Calculated properties

Cu3 Ga4 La2 Ru1 in P-4m2 by r²SCAN -> Im ε_inter at ħω = 0.5 eV 109, Im ε_inter at ħω = 0.75 eV 54, Im ε_inter at ħω = 1 eV 41, Im ε_inter at ħω = 1.25 eV 30, Im ε_inter at ħω = 1.5 eV 26, Im ε_inter at ħω = 2 eV 16
quadruple perovskite CaCu3Mn4O12(100) surface, outermost layer 2 O, subsurface 2 O and 4 Mn, from the bulk band edges by r²SCAN -> surface ionization energy 6.34 eV
L12 Pt3Pb in Pm-3m by HISS+SOC -> lowest Γ-point phonon frequency excluding acoustic modes (imaginary reported as negative) 88.14 cm^-1
Ag3 Bi1 Se4 in P-43m by TPSS -> average DOS within approximately ±0.2 eV of the Fermi level 0.653 states/eV per atom
Co1 F4 Ni1 in Cmmm by r²SCAN+U -> total magnetic moment per atom 0.17 μB/atom
corundum-type Cr2O3 by HSE06 -> largest absolute integrated magnetization in any Cr atomic sphere 2.43 μ_B; vs measured: ordered moment 2.8 μB (corundum, for Cr, neutron diffraction)
cubic MgSe2(100) on top of cubic YNiBi(100) by r²SCAN+rVV10 with HSE06 band edges -> VBM of MgSe2 relative to YNiBi -1.48 eV, CBM of MgSe2 relative to YNiBi 0.97 eV
orthorhombic perovskite BaTiO3(100)/tetragonal ZnGa2Se4(100) junction by r²SCAN+rVV10 -> shortest interatomic distance across the interface 3.41 angstrom